Simulation summary

Q: What does DFT (r2SCAN) give for CaAgF6 (space group P-1)?
A: The elastic constant (C11) is 81.6 GPa, the elastic constant (C12) is 26.8 GPa, the elastic constant (C13) is 22.0 GPa, the elastic constant (C22) is 72.7 GPa, the elastic constant (C23) is 48.3 GPa and the elastic constant (C33) is 69.7 GPa.

Task: estimate the PBEsol+SOC result for Pd3Si (space group Pm-3m) (on the lattice of Ni3Si).
Answer: density of states within about 0.2 eV of the Fermi level 0.257 states/eV per atom and mean Fermi velocity 3.237 10⁵ m/s

Q: What does hybrid DFT (HSE06) give for the (110) facet of ordered LiBr0.5I0.5 (space group I-42d) (6.4 Å film)?
A: The theoretical band gap is 5.6 eV.

Q: What does hybrid DFT (HSE06) give for Np (space group P4/nmm)?
A: The theoretical band gap is 0.0 eV.
Measurements on Np (P4/nmm) find a band gap of 0 eV (β, metallic, no gap).